DFT results

DFT (r2SCAN) run on Sc3TiGa12 (P4/mmm) finished: scandium 3d occupation number per atom = 2.1, barycentre of the filled part of the Sc 3d band referenced to the Fermi energy = -2.37 eV, titanium 3d occupation number per atom = 3.1, barycentre of the filled part of the Ti 3d band referenced to the Fermi energy = -2.08 eV, gallium 4s occupation number per atom = 1.1, barycentre of the filled part of the Ga 4s band referenced to the Fermi energy = -6.60 eV
DFT (r2SCAN) run on ordered BaZr0.75Ti0.25O3 (I4mm) finished: average electronic permittivity ε_el = 4.80, mean polar phonon frequency = 68 meV, ⟨ħω_ph⟩ = 35 meV
hybrid DFT (HSE06) run on ordered In0.125Ga0.875N (Cm), In 3d5/2 XPS peak finished: BE relative to the VBM = 439.93 eV
r2SCAN+rVV10 with HSE06 band edges run on AlInAs2(100) [zincblende (110)] on a tetragonal PbTiO3(100) substrate finished: valence band step from PbTiO3 to AlInAs2 = 1.86 eV, conduction band step from PbTiO3 to AlInAs2 = 0.41 eV
r2SCAN + SOC run on InSbSe4 (P2/m) (remark: The undoped crystal's own electrons and holes change the coefficient by 10 μV/K or more up to 10²⁰ per cm³ at 300 K, up to 10²¹ at 600 K and up to 10²¹ at 900 K, and the second set's often at heavier doping and lower temperature too. Those values, of which some even have their sign reversed, hang on the overlap, and on giving electrons and holes the same relaxation time. r2SCAN can close a real gap. HSE06 gives these bands a gap of 0.11 eV) finished: Seebeck coeff. (intrinsic, 3rd most conductive direction, 300 K) = -14 μV/K, Seebeck coeff. (intrinsic, 3rd most conductive direction, 600 K) = 1 μV/K, Seebeck coeff. (intrinsic, 3rd most conductive direction, 900 K) = 10 μV/K
r2SCAN+SOC run on HfVS3Te (P3m1) finished: electronic density of states near the Fermi level (within about 0.2 eV) = 0.390 states/eV per atom, largest atomic spin magnetic moment = 1.557 Bohr magnetons, highest atom-resolved orbital moment m_L in absolute value = 0.048 Bohr magnetons
DFT (r2SCAN) run on MoAs2 (molybdenum diarsenide) (C2/m) finished: bulk modulus K = 150 GPa
hybrid DFT (HSE06) run on K2Hg(BrO3)2(NO3)2 (Pnnm) finished: calculated minimum direct band gap = 4.21 eV, calculated band gap with SOC = 4.18 eV, calculated direct band gap with SOC = 4.18 eV
HSE06 + SOC run on skippenite (Bi2TeSe2) (R-3m), electrons finished: thermopower S with 1e+19 carriers/cm³ at 900 K = -114 μV/K, thermopower S with 1e+20 carriers/cm³ at 900 K = -112 μV/K
r2SCAN+rVV10 run on NpCl3F (C2/m) finished: electron effective mass parallel to the layers = 4.6 mₑ, electron effective mass for density of states calculations = 3.8 mₑ, N_c at 300 K = 1.9e+20 cm⁻³, energy offset of the next same-spin conduction band = 0.18 eV, separation between the spin-up and spin-down conduction band minima = 0.86 eV, effective mass of holes = 6.6 mₑ
DFT (r2SCAN) run on filled beta-Mn-type Mo3Pd2N, dilute O-on-N substitution (remark: with a chemical potential of -1.19 eV for the replaced atom) finished: solution energy E_sol (elemental solute reference) = -2.18 eV
B3PW91 run on In2Si2S3O3 (P1), -2% [001] uniaxial strain finished: calculated E_g (direct) = 3.235 eV
r2SCAN+rVV10 shifted to the HSE06 gap run on KLuGeSe3 (P21/m) finished: calculated offset of the absorption onset above the band gap = 0.15 eV, direct optical absorption onset E_onset at 10 μm⁻¹ = 2.17 eV, α_direct at λ = 589 nm = 3.8 per μm, photovoltaic efficiency limit of a 0.5 μm film from direct optical transitions = 25.8 %
r2SCAN+rVV10 run on Ca(O2)2 (P2/m) finished: E_above_hull = 87 meV/atom, atomization energy per atom = 4.00 eV/atom, ρ = 2.60 g/cc
r2SCAN+rVV10 run on amorphous 57HfO2·35SiO2·8SrO (remark: a learned potential made the glass) finished: minimum thermal conductivity at 300 K (Cahill-Pohl model) = 0.88 W m-1 K-1, Cahill-Pohl minimum thermal conductivity at high temperature = 0.97 W m-1 K-1, longitudinal elastic wave speed = 4.68 km/s, transverse sound velocity = 2.51 km/s
RS-DDH run on CaInAlSe4 (I-4) finished: calculated band gap = 3.60 eV
hybrid DFT (HSE06) run on fluorite calcium difluoride, O–vacancy complex (O_F–V_Ca) (remark: O_F–v_Ca can rearrange into a lower defect; shallow levels aren't counted) finished: maximum stable charge = 2 e
r2SCAN+rVV10 run on LiMgAgSi (F-43m) finished: ρ = 4.45 g/cc, atomization energy per atom = 2.97 eV/atom, DOS(E_F) = 0.115 per eV per atom
DFT (r2SCAN) run on Ta4WMn (P4/mmm) finished: ΔE_f = -0.06 eV/atom
DFT (r2SCAN) run on MgNiSb (Pnma) finished: reflectivity at 450 nm = 44 %, reflectivity at 550 nm = 45 %, reflectivity at 633 nm = 37 %, reflectivity at 650 nm = 37 %
DFT (r2SCAN) run on Ba3Ir2Si4 (C2/m) finished: average imaginary part of the interband relative permittivity (800–2500 nm) = 25
r2SCAN with HSE06 band edges run on Bi10Mo3O24 (C2), Bi interstitial, in the growth limit that most favours this defect (remark: further charges may be stable) finished: defect formation energy ΔH_D,q (q = +5, E_F = E_V) = -4.98 eV, defect formation energy ΔH_D,q (q = +4, E_F = E_V) = -4.40 eV, defect formation energy ΔH_D,q (q = +3, E_F = E_V) = -3.94 eV, defect formation energy ΔH_D,q (q = +2, E_F = E_V) = -1.38 eV, defect formation energy ΔH_D,q (q = +1, E_F = E_V) = 0.77 eV, defect formation energy ΔH_D,q (q = 0, E_F = E_V) = 3.76 eV
DFT (r2SCAN) run on Ni5CuAl6 (Cmmm) finished: σ_abs/V for a small spherical nanoparticle in water at λ = 400–700 nm = 17 μm²/μm³, σ_abs/V for a small spherical nanoparticle in water at λ = 700–1350 nm = 11 μm²/μm³
r2SCAN+rVV10 with HSE06 band edges run on CuAu-ordered InAlAs2 (P-4m2), Si on Al's site, in the growth that favours it most finished: formation energy ΔE_f with the Fermi level at the center of the bandgap = 0.41 eV
DFT (r2SCAN) run on Ni2MnIn (I4/mmm) finished: mean net atomic charge of Ni from Bader analysis = -0.45 e, mean net atomic charge of Mn from Bader analysis = 0.62 e, mean net atomic charge of In from Bader analysis = 0.28 e
r2SCAN+U+rVV10 run on RbCoVCl6 (C2) finished: effective valence band density of states (300 K) = 2.2e+20 cm⁻³, splitting between the top valence band and the next same-spin band = 0.05 eV, ΔE to VB top of opposite spin = 0.52 eV
r2SCAN+rVV10 shifted to the HSE06 gap run on PaIBr6 (C2/m) finished: calculated offset of the absorption onset above the band gap = 0.14 eV, direct optical absorption onset E_onset at 10 μm⁻¹ = 3.04 eV, α_direct at λ = 589 nm = 0.00 per μm, photovoltaic efficiency limit of a 0.5 μm film from direct optical transitions = 8.0 %
r2SCAN+U run on barbosalite (Fe3(PO4)2(OH)2) finished: b-axis electron effective mass = 12 mₑ, m_e* along a = 14 mₑ
DFT (r2SCAN) run on BiO2 (bismuth tetroxide) (C2/c), (20-1) surface plane, outermost layer a half layer of Bi, subsurface 2 O finished: calculated energy gap at the surface = 0.89 eV
DFT (r2SCAN) run on Gd3MgO (Pm-3m) finished: bulk modulus K = 67 GPa
DFT (r2SCAN) run on (110)-oriented V6Si5 surface (Ibam), outermost layer Si, subsurface Si and Si finished: γ_surf = 2.40 J m⁻²
DFT (r2SCAN) run on NaPrO2 (I41/amd) finished: phonon frequency ω of the mode with the highest Raman intensity = 386 cm^-1, strongest Raman peak area as % of total spectral area = 45, absolute Raman scattering efficiency of the strongest line = 140 ×10⁻⁹ per cm per sr, total Raman scattering efficiency = 320 ×10⁻⁹ per cm per sr, average electronic permittivity ε_el = 3.68